Calculated properties

Crystal  Space group  Case  Functional  κ_ph [W/m·K]  κ_L (isotopically pure) [W/m·K]  Lattice contribution to the thermal conductivity with 100 nm grains [W/m·K]  Lattice contribution to the thermal diffusivity [mm²/s]  Isochoric heat capacity per unit volume [MJ/(m³ K)]  Heat-capacity-weighted relative anharmonic linewidth (% of phonon frequency)
rhombohedral SrSiF  R-3m, #166  300 K  r²SCAN  8.3  8.4  5.0  4.6  1.81  1.3
hexagonal sodium manganese selenide (Na₆MnSe₄)  P6₃mc, #186  300 K  r2SCAN+rVV10  0.99  1.0  0.82  0.61  1.63  4.0
monoclinic strontium aluminum oxide (SrAl₂O₄)  P2₁, #4  600 K  r²SCAN  1.9  1.9  1.7  0.69  2.71  4.7
orthorhombic TiOCl  Pmmn, #59  300 K  r2SCAN+U+rVV10  10  10  7.0  5.0  2.00  2.1